First-principles data

When a N vacancy defect in La$_3$ONS$_2$ in C2/m, monoclinic is calculated with r2SCAN with HSE06 band edges (remark: further charges may be stable), the zero-phonon line (ZPL) for electron capture at q = +3 is 1.54 eV, the E$_{rel}$ (e⁻ capture at q = +3) is 0.60 eV, the mean phonon energy E$_{ph}$ for capture of an electron by the +3 charge state is 28 meV, the lower bound on the Huang–Rhys factor S for electron capture in charge state +3 is 21.0, the classical NMP barrier (e⁻ capture, initial charge state +3) is 0.38 eV and the luminescence peak if a centre of charge +3 captures an electron radiatively is 0.94 eV.
When W on Sb's site in ScGeSbO6 in P42nm is calculated with r2SCAN with HSE06 band edges, the no-phonon line energy for hole trapping by the defect in charge state 0 is 2.81 eV, the structural relaxation energy after a defect of charge 0 captures a hole is 1.06 eV, the average phonon energy ⟨ħω⟩ for hole trapping at a defect of charge 0 is 80 meV, the lower bound to the Huang-Rhys S factor for hole capture at a centre in charge state 0 is 13.3, the classical hole capture barrier (q = 0) is 0.72 eV and the PL peak position for radiative hole capture by the 0 charge state is 1.75 eV.
When Li on Sr's site in Sr3Ga3SbSi2O14 in P321 is calculated with r2SCAN with HSE06 band edges (remark: further charges may be stable), the zero-phonon line (ZPL) for electron capture at q = 0 is 3.57 eV, the E$_{rel}$ (e⁻ capture at q = 0) is 1.42 eV, the mean phonon energy E$_{ph}$ for capture of an electron by the 0 charge state is 71 meV, the lower bound on the Huang–Rhys factor S for electron capture in charge state 0 is 20.0, the classical NMP barrier (e⁻ capture, initial charge state 0) is 0.81 eV and the luminescence peak if a centre of charge 0 captures an electron radiatively is 2.14 eV.
We ran r2SCAN with HSE06 band edges on a substitutional Al impurity at the Ge site in alpha-quartz germanium oxide and found that its zero-phonon line (ZPL) for electron capture at q = 0 is 3.21 eV, its E$_{rel}$ (e⁻ capture at q = 0) is 1.13 eV, its mean phonon energy E$_{ph}$ for capture of an electron by the 0 charge state is 67 meV, its lower bound on the Huang–Rhys factor S for electron capture in charge state 0 is 16.9, its classical NMP barrier (e⁻ capture, initial charge state 0) is 0.95 eV and its luminescence peak if a centre of charge 0 captures an electron radiatively is 2.08 eV.
When interstitial F in Mg5(BO3)3F in Pnma is calculated with r2SCAN with HSE06 band edges, the zero-phonon line (ZPL) for electron capture at q = 0 is 5.26 eV, the E$_{rel}$ (e⁻ capture at q = 0) is 2.02 eV, the luminescence peak if a centre of charge 0 captures an electron radiatively is 3.24 eV and the spectral width of the emission at T = 300 K (e⁻ capture, initial q = 0) is 1.05 eV.
When a substitutional Li impurity at the Cd site in Mg$_2$CdS$_3$ in Fdd2, orthorhombic is calculated with r2SCAN with HSE06 band edges, the zero-phonon line (ZPL) for electron capture at q = 0 is 2.53 eV, the E$_{rel}$ (e⁻ capture at q = 0) is 0.86 eV, the mean phonon energy E$_{ph}$ for capture of an electron by the 0 charge state is 31 meV, the lower bound on the Huang–Rhys factor S for electron capture in charge state 0 is 27.8, the classical NMP barrier (e⁻ capture, initial charge state 0) is 0.82 eV and the luminescence peak if a centre of charge 0 captures an electron radiatively is 1.67 eV.
When a Pt interstitial in rubidium hexachloroplatinate(IV) in Fm-3m, cubic is calculated with r2SCAN+rVV10 with HSE06 band edges (remark: further charges may be stable), the zero-phonon line (ZPL) for electron capture at q = +2 is 1.71 eV, the E$_{rel}$ (e⁻ capture at q = +2) is 0.41 eV, the mean phonon energy E$_{ph}$ for capture of an electron by the +2 charge state is 36 meV, the lower bound on the Huang–Rhys factor S for electron capture in charge state +2 is 11.5, the classical NMP barrier (e⁻ capture, initial charge state +2) is 1.03 eV and the luminescence peak if a centre of charge +2 captures an electron radiatively is 1.30 eV.
We ran r2SCAN with HSE06 band edges on N on O's site in AgSO3F in P21 (site 2a at 0.06 0.27 0.75) (remark: further charges may be stable) and found that its zero-phonon line (ZPL) for electron capture at q = 0 is 2.12 eV, its E$_{rel}$ (e⁻ capture at q = 0) is 0.92 eV, its mean phonon energy E$_{ph}$ for capture of an electron by the 0 charge state is 71 meV, its classical NMP barrier (e⁻ capture, initial charge state 0) is 0.40 eV, its luminescence peak if a centre of charge 0 captures an electron radiatively is 1.21 eV and its spectral width of the emission at T = 300 K (e⁻ capture, initial q = 0) is 0.64 eV.
We ran r2SCAN with HSE06 band edges on a substitutional S impurity at the F site in SrCaF$_4$ in R-3m, rhombohedral (on the 6c site with fractional coordinates (0, 0, 0.13)) (remark: further charges may be stable) and found that its no-phonon line energy for hole trapping by the defect in charge state -1 is 4.85 eV, its structural relaxation energy after a defect of charge -1 captures a hole is 1.26 eV, its average phonon energy ⟨ħω⟩ for hole trapping at a defect of charge -1 is 42 meV, its lower bound to the Huang-Rhys S factor for hole capture at a centre in charge state -1 is 30.5 and its PL peak position for radiative hole capture by the -1 charge state is 3.59 eV.
When La on Ca's site in CaWO4 in I41/a is calculated with r2SCAN with HSE06 band edges (remark: further charges may be stable), the no-phonon line energy for hole trapping by the defect in charge state 0 is 4.46 eV, the structural relaxation energy after a defect of charge 0 captures a hole is 0.95 eV, the average phonon energy ⟨ħω⟩ for hole trapping at a defect of charge 0 is 85 meV, the lower bound to the Huang-Rhys S factor for hole capture at a centre in charge state 0 is 11.2, the classical hole capture barrier (q = 0) is 3.26 eV and the PL peak position for radiative hole capture by the 0 charge state is 3.51 eV.
When a Te vacancy defect in CdZnTe$_2$ in R3m, rhombohedral (site 3a: 0 0 0.62) is calculated with r2SCAN+rVV10 with HSE06 band edges, the no-phonon line energy for hole trapping by the defect in charge state -2 is 1.38 eV, the structural relaxation energy after a defect of charge -2 captures a hole is 0.17 eV, the average phonon energy ⟨ħω⟩ for hole trapping at a defect of charge -2 is 17 meV, the classical hole capture barrier (q = -2) is 2.15 eV, the PL peak position for radiative hole capture by the -2 charge state is 1.21 eV and the FWHM at 300 K of the luminescence from hole capture by a centre of charge -2 is 0.22 eV.
We ran HSE06 hybrid DFT on a substitutional F impurity at the S site in molybdenite (molybdenum(IV) sulfide) in P6$_3$/mmc, hexagonal and found that its zero-phonon line (ZPL) for electron capture at q = +1 is 0.89 eV, its E$_{rel}$ (e⁻ capture at q = +1) is 0.35 eV, its mean phonon energy E$_{ph}$ for capture of an electron by the +1 charge state is 22 meV, its lower bound on the Huang–Rhys factor S for electron capture in charge state +1 is 15.9, its classical NMP barrier (e⁻ capture, initial charge state +1) is 0.21 eV and its luminescence peak if a centre of charge +1 captures an electron radiatively is 0.54 eV.
We ran r2SCAN+rVV10 with HSE06 band edges on a Se vacancy defect in BaYCuTe$_2$Se in Cmcm, orthorhombic (remark: further charges may be stable) and found that its no-phonon line energy for hole trapping by the defect in charge state +1 is 1.07 eV and its structural relaxation energy after a defect of charge +1 captures a hole is 1.36 eV.
We ran r2SCAN with HSE06 band edges on a Hf interstitial in hafnon (hafnium orthosilicate) and found that its zero-phonon line (ZPL) for electron capture at q = +4 is 4.08 eV, its mean phonon energy E$_{ph}$ for capture of an electron by the +4 charge state is 52 meV and its spectral width of the emission at T = 300 K (e⁻ capture, initial q = +4) is 0.78 eV.
When a substitutional Li impurity at the Ca site in CaY$_2$ZrO$_6$ in R3, rhombohedral is calculated with r2SCAN with HSE06 band edges, the zero-phonon line (ZPL) for electron capture at q = 0 is 5.09 eV, the E$_{rel}$ (e⁻ capture at q = 0) is 1.21 eV, the mean phonon energy E$_{ph}$ for capture of an electron by the 0 charge state is 51 meV, the lower bound on the Huang–Rhys factor S for electron capture in charge state 0 is 23.9, the classical NMP barrier (e⁻ capture, initial charge state 0) is 3.10 eV and the luminescence peak if a centre of charge 0 captures an electron radiatively is 3.88 eV.
When a Cd interstitial in CdPdF$_6$ in R-3, rhombohedral is calculated with r2SCAN with HSE06 band edges (remark: further charges may be stable), the no-phonon line energy for hole trapping by the defect in charge state +1 is 2.42 eV, the structural relaxation energy after a defect of charge +1 captures a hole is 1.09 eV, the average phonon energy ⟨ħω⟩ for hole trapping at a defect of charge +1 is 48 meV, the lower bound to the Huang-Rhys S factor for hole capture at a centre in charge state +1 is 22.6, the classical hole capture barrier (q = +1) is 0.40 eV and the PL peak position for radiative hole capture by the +1 charge state is 1.33 eV.
We ran r2SCAN+rVV10 with HSE06 band edges on a Cd-on-Cs antisite in CsErCdTe$_3$ in Cmcm, orthorhombic and found that its zero-phonon line (ZPL) for electron capture at q = 0 is 1.26 eV and its mean phonon energy E$_{ph}$ for capture of an electron by the 0 charge state is 9 meV.
When a substitutional F impurity at the O site in GeAs$_2$O$_4$ in P2$_1$/c, monoclinic (Wyckoff position 4e at (0.17, 0.7, 0.52)) is calculated with r2SCAN with HSE06 band edges (remark: further charges may be stable), the zero-phonon line (ZPL) for electron capture at q = +1 is 2.16 eV, the E$_{rel}$ (e⁻ capture at q = +1) is 1.59 eV, the mean phonon energy E$_{ph}$ for capture of an electron by the +1 charge state is 27 meV, the lower bound on the Huang–Rhys factor S for electron capture in charge state +1 is 59.6 and the classical NMP barrier (e⁻ capture, initial charge state +1) is 0.05 eV.
We ran r2SCAN+rVV10 with HSE06 band edges on a substitutional Li impurity at the Zn site in MgCdZn$_2$Se$_4$ in I-42m, tetragonal (remark: further charges may be stable) and found that its zero-phonon line (ZPL) for electron capture at q = 0 is 2.07 eV.
When a substitutional N impurity at the O site in gallium(II) oxide in P4$_1$2$_1$2, tetragonal is calculated with r2SCAN with HSE06 band edges (remark: further charges may be stable), the zero-phonon line (ZPL) for electron capture at q = 0 is 3.19 eV, the E$_{rel}$ (e⁻ capture at q = 0) is 0.78 eV, the mean phonon energy E$_{ph}$ for capture of an electron by the 0 charge state is 47 meV, the lower bound on the Huang–Rhys factor S for electron capture in charge state 0 is 16.4, the classical NMP barrier (e⁻ capture, initial charge state 0) is 1.87 eV and the luminescence peak if a centre of charge 0 captures an electron radiatively is 2.41 eV.
We ran r2SCAN with HSE06 band edges on a substitutional N impurity at the O site in tetragonal terbium orthophosphate and found that its zero-phonon line (ZPL) for electron capture at q = 0 is 5.02 eV.
We ran r2SCAN with HSE06 band edges on Zn vacancy in HgZnS2 in Pmn21 and found that its zero-phonon line (ZPL) for electron capture at q = +2 is 1.05 eV and its classical NMP barrier (e⁻ capture, initial charge state +2) is 0.01 eV.
When O vacancy in BaAg2O2 in I41/amd is calculated with r2SCAN with HSE06 band edges, the zero-phonon line (ZPL) for electron capture at q = +1 is 1.90 eV, the E$_{rel}$ (e⁻ capture at q = +1) is 0.35 eV, the mean phonon energy E$_{ph}$ for capture of an electron by the +1 charge state is 32 meV, the lower bound on the Huang–Rhys factor S for electron capture in charge state +1 is 11.1, the classical NMP barrier (e⁻ capture, initial charge state +1) is 1.70 eV and the luminescence peak if a centre of charge +1 captures an electron radiatively is 1.55 eV.
We ran r2SCAN+rVV10 with HSE06 band edges on a Te vacancy defect in Mg$_4$Te$_3$S in Pmn2$_1$, orthorhombic (site 2a: 0 0.16 0.61) (remark: further charges may be stable) and found that its no-phonon line energy for hole trapping by the defect in charge state 0 is 1.79 eV and its FWHM at 300 K of the luminescence from hole capture by a centre of charge 0 is 0.59 eV.